{"compound": "Tl2SiP2", "space_group": "Ibam", "method": "r2SCAN+rVV10", "total magnetic moment [μB per formula unit]": 0.00}
{"compound": "CrB-type molybdenum monoboride", "method": "r²SCAN", "total magnetic moment [μB per formula unit]": 0.00}
{"compound": "sodium tantalum arsenide (Na2TaAs2)", "space_group": "No. 72", "method": "PBEsol", "remark": "the magnetic order is undecided", "total magnetic moment [μB per formula unit]": 0.00}
{"compound": "intermetallic ReMn2Cu3Al6", "space_group": "No. 12", "method": "LDA", "remark": "another spin order may be lower", "total magnetic moment [μB per formula unit]": 4.56}
{"compound": "FeMn2Pt2Ni4", "space_group": "Immm", "method": "BLYP", "remark": "not the ground state", "total magnetic moment [μB per formula unit]": 10.05}
{"compound": "potassium vanadium tungsten oxide (KVW2O9)", "space_group": "No. 65", "method": "PBE+U", "total magnetic moment [μB per formula unit]": 0.00}
{"compound": "intermetallic Ti2VAu", "space_group": "No. 123", "method": "r²SCAN", "total magnetic moment [μB per formula unit]": 0.00}
{"compound": "CsMgSb", "space_group": "P4/nmm", "method": "r²SCAN", "total magnetic moment [μB per formula unit]": 0.00}
{"compound": "Zr3Ti3PtBi2", "space_group": "P-62m", "method": "PBEsol", "total magnetic moment [μB per formula unit]": 0.00}
{"compound": "intermetallic MgAu2Sn3", "space_group": "No. 115", "method": "r²SCAN", "total magnetic moment [μB per formula unit]": 0.00}
{"compound": "pyrite-type CdS2", "method": "r²SCAN", "total magnetic moment [μB per formula unit]": 0.00}
{"compound": "calcium molybdenum fluoride (CaMoF6)", "space_group": "No. 225", "method": "r2SCAN+U", "total magnetic moment [μB per formula unit]": 0.00}
{"compound": "V2O5 (vanadium pentoxide)", "space_group": "No. 12", "method": "r2SCAN+U+rVV10", "total magnetic moment [μB per formula unit]": 0.00}
{"compound": "MgNb2O6 (magnesium niobate)", "space_group": "No. 162", "method": "HSE06", "total magnetic moment [μB per formula unit]": 0.00}
{"compound": "yttrium chromium tantalum oxide (YCrTaO6)", "space_group": "No. 163", "method": "r2SCAN+U", "total magnetic moment [μB per formula unit]": 2.00}
{"compound": "barium arsenide (Ba4As3)", "space_group": "No. 220", "method": "r2SCAN+rVV10", "total magnetic moment [μB per formula unit]": 0.34}
{"compound": "intermetallic YCo3", "space_group": "No. 63", "method": "r²SCAN", "total magnetic moment [μB per formula unit]": 4.33}
{"compound": "LiZr8Nb7C16", "space_group": "P-1", "method": "r²SCAN", "total magnetic moment [μB per formula unit]": 0.00}
{"compound": "intermetallic Y2FeNi", "space_group": "No. 123", "method": "optB88-vdW", "remark": "another spin order may be lower", "total magnetic moment [μB per formula unit]": 1.45}
{"compound": "TlSe-type thallium monosulfide", "method": "r2SCAN+rVV10", "total magnetic moment [μB per formula unit]": 0.00}
{"compound": "MoInO4", "space_group": "I41md", "method": "HSE06", "remark": "another spin order may be lower", "total magnetic moment [μB per formula unit]": 1.00}
{"compound": "intermetallic Fe2Pd8Au", "space_group": "No. 71", "method": "r²SCAN", "total magnetic moment [μB per formula unit]": 9.13}
{"compound": "intermetallic Mg2TiAu3", "space_group": "No. 123", "method": "r²SCAN", "total magnetic moment [μB per formula unit]": 0.00}